First-principles data

According to r2SCAN+rVV10, trigonal TaSn2S2Se4 [P3m1] has a cell volume of 215.2 Å³ and a number of formula units Z of 1.

According to r2SCAN meta-GGA, B2 RuSi has a cell volume (2 atoms) of 24.72 Å³ and a volume per atom of 12.36 Å³.

According to DFT (PBEsol), trigonal Ir2YO6 [P-31m] has a cell volume (9 atoms) of 110.8 Å³.

At the r2SCAN meta-GGA level, cubic Y3AlN4 [Pm-3m] shows a cell volume (Z = 1) of 108.0 Å³.

According to PBE+D3(BJ), trigonal GaAlPSb [P3m1] has a cell volume (4 atoms) of 96.69 Å³ and a volume per atom of 24.17 Å³.

According to OFR2, tetragonal YIrSi3 [I4mm] has a cell volume (10 atoms) of 169.4 Å³.

At the DFT (PBEsol) level, rhombohedral Cd3HgSeTe3 [R3m] shows a cell volume (hexagonal axes) of 790.2 Å³ and a number of atoms in the cell of 24.

At the DFT (PBEsol) level, W4MoN5 [P-6m2] shows a cell volume of 100.4 Å³, a number of atoms in the cell of 10 and a volume per atom of 10.04 Å³.

At the PBE+D3(BJ) level, TiSn3S8 [P-3m1] shows a cell volume (Z = 1) of 257.9 Å³ and a volume per atom of 21.49 Å³.

According to DFT (PBE), monoclinic GeSi4C5 [Cm] has a cell volume of 216.4 Å³ and a number of formula units Z of 2.

According to DFT (PBEsol), tetragonal KAu2P2 [I4/mmm] has a cell volume of 192.4 Å³, a number of formula units Z of 2 and a volume per atom of 19.24 Å³.

According to r2SCAN+rVV10, tetragonal Ca4Mg [I4/m] has a cell volume (Z = 2) of 382.8 Å³.

At the PET-OMAD-S (machine-learned potential) level, L12 Pt3Sn [Pm-3m] shows a cell volume of 64.17 Å³ and a number of atoms in the cell of 4.

According to MACE-MPA-0 (machine-learned potential), La4HfTi3O14 [R-3m] has a cell volume (hexagonal axes) of 884.3 Å³, a number of atoms in the cell of 66 and a volume per atom of 13.40 Å³.

According to r2SCAN+SOC, hexagonal NbAu2 [P6/mmm] has a cell volume of 51.30 Å³, a number of atoms in the cell of 3 and a volume per atom of 17.10 Å³.

According to r2SCAN meta-GGA, rhombohedral CeBiSe2F2 [R-3m] has a cell volume (hexagonal axes) of 429.1 Å³ and a number of formula units Z of 3.

At the DFT (PBE) level, orthorhombic PrZn2 [Imma] shows a cell volume (Z = 4) of 264.0 Å³ and a volume per atom of 22.00 Å³.

At the r2SCAN meta-GGA level, orthorhombic NiPt3Se4 [Fmmm] shows a cell volume (32 atoms) of 668.1 Å³ and a volume per atom of 20.88 Å³.

At the HSE06 hybrid DFT level, tetragonal Y2LaCu [P4mm] shows a cell volume (4 atoms) of 117.3 Å³ and a volume per atom of 29.33 Å³.

According to r2SCAN meta-GGA, Zn4Si2O7(OH)2·H2O [Imm2] has a cell volume (Z = 2) of 460.0 Å³.

According to PET-OMat-S (machine-learned potential), monoclinic GaBNSb [Cm] has a cell volume (Z = 2) of 124.5 Å³ and a volume per atom of 15.56 Å³.

According to DFT (PBE), monoclinic Sn2GeC2Si7 [Cm] has a cell volume of 463.8 Å³ and a number of formula units Z of 2.

According to PET-OMat-S+D3(BJ) (machine-learned potential), tetragonal CsRbMgSe2 [P-4m2] has a cell volume of 173.1 Å³, a number of atoms in the cell of 5 and a volume per atom of 34.63 Å³.

At the r2SCAN meta-GGA level, tetragonal La2TlGe2 [P4/mbm] shows a cell volume (Z = 2) of 271.6 Å³.